First-principles data

Calculations on Ge3S2Se (P-3m1, #164) with PET-OMAD-S (machine-learned potential) yield a conventional cell volume (6 atoms) of 118.9 Å³.
With optPBE-vdW, we obtain for Ti3NbRu4 (Pmmm, #47) a conventional cell volume of 120.3 Å³, a number of formula units Z of 1 and a volume per atom of 15.04 Å³.
Calculations on Cs2ZrGe3O9 (P6_3/m, #176) with r²SCAN yield a conventional cell volume (Z = 2) of 505.2 Å³.
With BEEF-vdW, we obtain for CaAuAs (P6_3mc, #186) a conventional cell volume of 141.5 Å³ and a number of formula units Z of 2.
With r²SCAN, we obtain for Au2InZn3 (P-4m2) a conventional cell volume (Z = 1) of 116.9 Å³.
With r2SCAN+rVV10, we obtain for barium zinc oxysulfide (Cmcm, #63) a conventional cell volume of 307.4 Å³ and a number of atoms in the cell of 16.
Calculations on La3PtCu (P-1, #2) with r²SCAN yield a conventional cell volume of 290.8 Å³ and a number of atoms in the cell of 10.
Calculations on Pd2CuZn5 (I4/mmm, #139) with MACE-MPA-0 (machine-learned potential) yield a conventional cell volume of 224.8 Å³ and a number of formula units Z of 2.
With PET-OMat-S+D3(BJ) (machine-learned potential), we obtain for Be2Cd2HgSe5 (R3m) a conventional cell volume (hexagonal axes, Z = 3) of 711.4 Å³.
Calculations on Ba2SrGa2 (P-3m1, #164) with r²SCAN yield a conventional cell volume (5 atoms) of 192.5 Å³.
With r²SCAN, we obtain for silver tetrachloroaluminate (Cmmm, #65) a conventional cell volume of 274.3 Å³ and a number of formula units Z of 2.
With PBEsol, we obtain for GST124 (I-4m2, #119) a conventional cell volume (14 atoms) of 429.5 Å³ and a volume per atom of 30.68 Å³.
With LDA, we obtain for Ta2W2MoN5 (P3m1, #156) a conventional cell volume (10 atoms) of 101.5 Å³ and a volume per atom of 10.15 Å³.
Calculations on Zn4SbP3Br4 (Cm) with rev-vdW-DF2 yield a conventional cell volume (24 atoms) of 618.0 Å³ and a volume per atom of 25.75 Å³.
With SevenNet-0 (machine-learned potential), we obtain for NiCuAl2 (P4/mmm, #123) (remark: doubtful: it relaxed to a cell whose proportions differ from the given one's by over 8%) a conventional cell volume of 51.17 Å³ and a number of atoms in the cell of 4.
Calculations on Ba3Mg4Au4 (I-43m, #217) with r²SCAN yield a conventional cell volume of 621.7 Å³ and a number of formula units Z of 2.
With r²SCAN, we obtain for Ta6CN2 (P312) a conventional cell volume (9 atoms) of 121.2 Å³ and a volume per atom of 13.46 Å³.
Calculations on bismuth chromite (R3c, #161) with r2SCAN+U yield a conventional cell volume (hexagonal axes, 30 atoms) of 358.8 Å³.
With rVV10, we obtain for cubic triniobium tin a conventional cell volume of 153.4 Å³ and a number of formula units Z of 2.
Calculations on Y8Cu7MgO20 (P1, #1) with r2SCAN+U yield a conventional cell volume (36 atoms) of 471.6 Å³.
With PET-OMat-S (machine-learned potential), we obtain for Ti4MoCo3 (P4/mmm, #123) a conventional cell volume (8 atoms) of 110.9 Å³.
Calculations on K2CuTaSe4 (Fddd, #70) with r²SCAN yield a conventional cell volume of 1890 Å³ and a number of formula units Z of 8.
With r²SCAN, we obtain for Sc3ZrTi (Amm2, #38) a conventional cell volume of 229.4 Å³ and a number of atoms in the cell of 10.
With r2SCAN+D4, we obtain for silicon diselenide (P-3m1, #164) a conventional cell volume (Z = 1) of 65.20 Å³.